{"compound": "HfV2S2Se3Te", "space_group": "Cm", "method": "optPBE-vdW", "net magnetic moment μ [μB/atom]": 0.2}
{"compound": "PaK₂I₂Br₄", "space_group": "C2/m", "method": "r2SCAN+rVV10", "on-site magnetic moment m_Pa [μB]": 0.97}
{"compound": "Zn₃Co₆Si₂Ge", "space_group": "Cmmm", "system": "(001)-plane biaxial strain: +2%", "method": "GGA-PBEsol", "computed E_gap [eV]": 0.0}
{"compound": "zinc-blende GaAs", "space_group": "F-43m", "system": "Mg on Ga's site next to O on As's site", "method": "r²SCAN", "trap level E_t − E_v (0/-) [eV]": 0.95, "trap level E_t − E_v (-/2-) [eV]": 1.04}
{"compound": "silver(I) iodide", "space_group": "F-43m", "method": "r2SCAN and r2SCAN+rVV10", "remark": "signs depend on the cell's orientation", "electronic contribution to the Pockels coefficient r41 [pm/V]": -1.02}
{"compound": "Zn₆Hf₂Sc", "space_group": "P6/mmm", "method": "r²SCAN", "computed band gap with SOC [eV]": 0.00}
{"compound": "CaPdZnAl", "space_group": "R3m", "method": "r²SCAN", "modulus of elasticity in shear [GPa]": 29.9, "Young's modulus [GPa]": 77.0, "lateral contraction ratio ν": 0.29, "ρ [g/cm3]": 4.73, "inverse volume compressibility [GPa]": 54.8, "universal anisotropy index A^U": 2.0}
{"compound": "In₅RhSc", "space_group": "P4/mmm", "method": "r²SCAN", "remark": "metallic, and in good metals electrons carry most of the heat", "κ_el at 300 K from the Wiedemann–Franz relation [W/mK]": 48, "B/G": 2.35, "P-wave velocity V_P [km s⁻¹]": 4.07, "v_t [km s⁻¹]": 2.12, "average sound speed v_avg [km s⁻¹]": 2.37, "Debye characteristic temperature [K]": 253, "κ_min [W/mK]": 0.59}